DFT (PBE) gives Li2NbAsO6 in R3 a cell volume V (hexagonal axes, 30 atoms) of 325.8 Å³.